| Formula | Space group | Case | Method | Result |
|---|---|---|---|---|
| elpasolite Cs2NaYbF6 | - | - | SevenNet-0 (machine-learned potential) | modulus of rigidity (Hill average) 15.02 GPa; Young's modulus (Voigt–Reuss–Hill average) 38.99 GPa; elastic constant C11 54.58 GPa; elastic constant C12 20.88 GPa; elastic constant C44 13.92 GPa; Poisson's ratio (Voigt–Reuss–Hill average) 0.298 |
| LuAsO4 | I41/amd | - | DFT-r2SCAN | crystallographic density Dx 6.91 g/cm³; ΔE vs. competing phases -207 meV atom⁻¹; atomisation energy per atom 5.67 eV atom⁻¹ |
| Co2FeAl | #123 | - | DFT-r2SCAN | bare plasma frequency ωpl 5.30 eV; rms electron group velocity at EF 7.51 ×10⁵ m/s; electrical resistivity times electron MFP 13.6 ×10⁻¹⁶ Ω m²; plasma frequency along the direction where it is lowest 5.22 eV; ħω_p (max) 5.45 eV; best-axis ρλ 13.4 ×10⁻¹⁶ Ω m² |
| NaNp2F9 | Pnma | - | DFT-r2SCAN | 44 component of the elastic stiffness tensor in Voigt notation 27.4 GPa; 55 component of the elastic stiffness tensor in Voigt notation 46.1 GPa; 66 component of the elastic stiffness tensor in Voigt notation 13.4 GPa |
| W2SeS3 | #6 | niobium atom occupying a tungsten lattice site, position 1a, x/a = 0, y/b = 0, z/c = 0 | DFT-HSE06 | (0/1-) defect level above the top of the valence band 0.10 eV; (0/1-) defect level below the bottom of the conduction band 1.44 eV |
| Zr3C | #71 | - | DFT-r2SCAN | Zr 4d electron count per atom (filled states) 2.9; centre of gravity of the occupied Zr 4d states with respect to the Fermi energy -1.66 eV; C 2p electron count per atom (filled states) 3.3; centre of gravity of the occupied C 2p states with respect to the Fermi energy -3.17 eV |
| SrAl2Si2 | #194 | - | DFT-r2SCAN | formation enthalpy -0.34 eV atom⁻¹ |
| CaBiCuS3 | #11 | - | DFT-r2SCAN | main component Vzz of the EFG tensor at Ca 0.71 ×10²¹ V/m²; EFG asymmetry (Ca) 0.73; absolute value of eQV_zz/h at the calcium nucleus 0.698 MHz; position of the highest-frequency peak in the calcium NQR spectrum 0.141 MHz; main component Vzz of the EFG tensor at Bi -12.6 ×10²¹ V/m²; EFG asymmetry (Bi) 0.37 |
| Ru3Ga | #225 | - | DFT-r2SCAN | calculated E_gap 0.00 eV |
| Cu2In2TeS3 | #5 | temperature: 300, mass of: Te, mass: 79.0 | Boltzmann equation in r2SCAN, with Te's mass set to 79 | κl,avg (300 K, BTE, r2SCAN, mass of one element modified) 6.89 W m-1 K-1; phonon thermal conductivity κph in the highest-κ direction at 300 K, from the Boltzmann equation with r2SCAN and a modified mass for one element 7.20 W m-1 K-1; lowest directional κL at 300 K (r2SCAN, phonon BTE, mass of one element altered) 6.55 W m-1 K-1; ratio of maximum to minimum directional lattice thermal conductivity at 300 K from the Boltzmann transport equation with r2SCAN and an altered atomic mass for one element 1.10; direction-averaged κL at 300 K without isotope scattering (r2SCAN phonon BTE, modified atomic mass for one element) 6.92 W m-1 K-1; mean relative phonon linewidth at 300 K (BTE, r2SCAN, one element's mass changed) 2.85 % |
| Ca2V(PO4)(P2O7) | #14 | - | r2SCAN+U | 44 component of the elastic stiffness tensor in Voigt notation 41.1 GPa; 55 component of the elastic stiffness tensor in Voigt notation 48.3 GPa; 66 component of the elastic stiffness tensor in Voigt notation 39.3 GPa; 15 component of the elastic stiffness tensor in Voigt notation 0.0 GPa; 25 component of the elastic stiffness tensor in Voigt notation -4.9 GPa; 35 component of the elastic stiffness tensor in Voigt notation 19.4 GPa |
| MoRuRhIr | #47 | - | DFT-r2SCAN | absolute value of eQV_zz/h at the ruthenium nucleus 24.5 MHz; position of the highest-frequency peak in the ruthenium NQR spectrum 6.85 MHz; main component Vzz of the EFG tensor at Rh -1.09 ×10²¹ V/m² |